First-principles data

Crystal; Space group; Functional; Result
Cu2NpRb2Te4; No. 12; r²SCAN+rVV10; "4p orbital population per Rb atom (occupied states) 6.0; Rb 4p-band center vs. VBM (occupied states) -11.81 eV; 3d orbital population per Cu atom (occupied states) 9.8; Cu 3d-band center vs. VBM (occupied states) -2.20 eV; 6d orbital population per Np atom (occupied states) 2.4; 5f orbital population per Np atom (occupied states) 4.1"
CuGa5LaNi; No. 44; DFT-r2SCAN; "5d orbital population per La atom (occupied states) 2.2; EF-referenced center of mass of the occupied La 5d partial DOS -2.72 eV; 4f orbital population per La atom (occupied states) 0.2; EF-referenced center of mass of the occupied La 4f partial DOS -1.58 eV; 3d orbital population per Ni atom (occupied states) 8.9; EF-referenced center of mass of the occupied Ni 3d partial DOS -2.30 eV"
Mn3GeN; Pm-3m; DFT-r2SCAN; "2p orbital population per N atom (occupied states) 4.4; EF-referenced center of mass of the occupied N 2p partial DOS -6.11 eV"
Au2PdSc3; No. 123; DFT-r2SCAN; "3d orbital population per Sc atom (occupied states) 1.8; EF-referenced center of mass of the occupied Sc 3d partial DOS -2.42 eV; 4d orbital population per Pd atom (occupied states) 9.3; EF-referenced center of mass of the occupied Pd 4d partial DOS -3.62 eV; 5d orbital population per Au atom (occupied states) 9.6; EF-referenced center of mass of the occupied Au 5d partial DOS -5.25 eV"
Sc8FeSn2; Immm; DFT-r2SCAN; "3d orbital population per Sc atom (occupied states) 1.9; EF-referenced center of mass of the occupied Sc 3d partial DOS -1.46 eV; 3d orbital population per Fe atom (occupied states) 7.0; EF-referenced center of mass of the occupied Fe 3d partial DOS -1.83 eV; 5s orbital population per Sn atom (occupied states) 1.4; EF-referenced center of mass of the occupied Sn 5s partial DOS -8.10 eV"
Ba4CuSi20Zn2; No. 40; DFT-r2SCAN; "5p orbital population per Ba atom (occupied states) 6.0; EF-referenced center of mass of the occupied Ba 5p partial DOS -14.52 eV; 3d orbital population per Cu atom (occupied states) 9.7; EF-referenced center of mass of the occupied Cu 3d partial DOS -3.56 eV; 3d orbital population per Zn atom (occupied states) 9.9; EF-referenced center of mass of the occupied Zn 3d partial DOS -7.73 eV"
Ag2Pd7Sr3; No. 166; DFT-r2SCAN; "4d orbital population per Pd atom (occupied states) 9.5; EF-referenced center of mass of the occupied Pd 4d partial DOS -2.44 eV; 4d orbital population per Ag atom (occupied states) 9.9; EF-referenced center of mass of the occupied Ag 4d partial DOS -4.78 eV"
InMnRh2; No. 123; DFT-r2SCAN; "4d orbital population per Rh atom (occupied states) 8.5; EF-referenced center of mass of the occupied Rh 4d partial DOS -2.18 eV; 3d orbital population per Mn atom (occupied states) 5.5; EF-referenced center of mass of the occupied Mn 3d partial DOS -2.48 eV; 5s orbital population per In atom (occupied states) 1.0; EF-referenced center of mass of the occupied In 5s partial DOS -6.48 eV"
In2O9Pb2Si2; No. 33; DFT-r2SCAN; "5p orbital population per In atom (occupied states) 0.7; In 5p-band center vs. VBM (occupied states) -3.54 eV; 3p orbital population per Si atom (occupied states) 0.9; Si 3p-band center vs. VBM (occupied states) -4.42 eV; 2p orbital population per O atom (occupied states) 5.0; O 2p-band center vs. VBM (occupied states) -2.58 eV"
AlRu4Si3; No. 139; DFT-r2SCAN; "4d orbital population per Ru atom (occupied states) 7.6; EF-referenced center of mass of the occupied Ru 4d partial DOS -3.03 eV; 3p orbital population per Al atom (occupied states) 2.0; EF-referenced center of mass of the occupied Al 3p partial DOS -4.84 eV; 3p orbital population per Si atom (occupied states) 2.5; EF-referenced center of mass of the occupied Si 3p partial DOS -5.12 eV"
As2AuSb2; No. 12; r²SCAN+rVV10; "5d orbital population per Au atom (occupied states) 9.5; EF-referenced center of mass of the occupied Au 5d partial DOS -4.79 eV; 5s orbital population per Sb atom (occupied states) 1.8; EF-referenced center of mass of the occupied Sb 5s partial DOS -9.13 eV; 5p orbital population per Sb atom (occupied states) 3.0; EF-referenced center of mass of the occupied Sb 5p partial DOS -3.55 eV"
FePt9Sn2; No. 123; DFT-r2SCAN; "5p orbital population per Sn atom (occupied states) 2.5; EF-referenced center of mass of the occupied Sn 5p partial DOS -5.39 eV"
AlBaCu; No. 62; DFT-r2SCAN; "5p orbital population per Ba atom (occupied states) 5.9; EF-referenced center of mass of the occupied Ba 5p partial DOS -13.93 eV; 3d orbital population per Cu atom (occupied states) 9.8; EF-referenced center of mass of the occupied Cu 3d partial DOS -3.19 eV; 3p orbital population per Al atom (occupied states) 2.8; EF-referenced center of mass of the occupied Al 3p partial DOS -2.13 eV"
InSnY2; No. 123; DFT-r2SCAN; "4d orbital population per Y atom (occupied states) 2.1; EF-referenced center of mass of the occupied Y 4d partial DOS -2.00 eV; 5s orbital population per In atom (occupied states) 1.2; EF-referenced center of mass of the occupied In 5s partial DOS -5.65 eV; 5p orbital population per In atom (occupied states) 2.2; EF-referenced center of mass of the occupied In 5p partial DOS -2.31 eV"
Br5RhY4; No. 12; r²SCAN+rVV10; "4d orbital population per Y atom (occupied states) 1.8; EF-referenced center of mass of the occupied Y 4d partial DOS -2.92 eV; 4d orbital population per Rh atom (occupied states) 8.3; EF-referenced center of mass of the occupied Rh 4d partial DOS -3.12 eV; 4p orbital population per Br atom (occupied states) 5.4; EF-referenced center of mass of the occupied Br 4p partial DOS -5.65 eV"
As11Ba20; No. 2; r²SCAN+rVV10; "5p orbital population per Ba atom (occupied states) 6.0; EF-referenced center of mass of the occupied Ba 5p partial DOS -14.50 eV; 4s orbital population per As atom (occupied states) 1.8; EF-referenced center of mass of the occupied As 4s partial DOS -10.08 eV; 4p orbital population per As atom (occupied states) 4.9; EF-referenced center of mass of the occupied As 4p partial DOS -2.18 eV"